Calculated properties

Compound & Symmetry & System & Method & Remark & Result \\
\hline
NaLi$_{3}$Pa$_{2}$Se$_{6}$ & C2/m & - & r2SCAN meta-GGA & - & energy of formation -1.5 eV per atom \\
Cu2SrSe2 & P-3m1 & - & r2SCAN meta-GGA & - & hole mass (harmonic mean over directions) 0.293 m_e \\
Cd$_{2}$GeSe$_{4}$ & I-42m & - & HSE06 hybrid DFT & - & calculated least direct gap 2.37 eV; calculated band gap with spin-orbit coupling 2.23 eV; density 5.01 g/cm³; energy above competing phases 11 meV/atom \\
CsLu$_{7}$S$_{11}$ & Cmce & - & HSE06+D3 & - & energy of formation -2.3 eV per atom \\
Ir$_{2}$GeSb & Pmc2$_{1}$ & - & r2SCAN meta-GGA & - & mean Bader basin volume (Ir) 19.4 Å³; mean Bader basin volume (Ge) 13.7 Å³; mean Bader basin volume (Sb) 17.3 Å³ \\
Cs$_{5}$BiMo$_{4}$O$_{16}$ & C2/c & $\mathrm{V_{Bi}}$ & r2SCAN with HSE06 band edges & further charges may be stable & transition level above valence band (+1/0) 1.75 eV; transition level below conduction band (+1/0) 3.12 eV; transition level above valence band (0/-1) 1.90 eV; transition level below conduction band (0/-1) 2.97 eV; transition level above valence band (-1/-2) 1.96 eV; transition level below conduction band (-1/-2) 2.91 eV \\
Co4RhGa5 & P4/mmm & - & r2SCAN meta-GGA & - & log moment slope with log volume 2.52; hydrostatic bulk modulus 189 GPa \\
CsRbHBr$_{3}$ & Cmcm & - & r2SCAN+rVV10 & - & mean Bader basin volume (Cs) 40.5 Å³; mean Bader basin volume (Rb) 30.0 Å³; mean Bader basin volume (H) 3.9 Å³; mean Bader basin volume (Br) 46.5 Å³ \\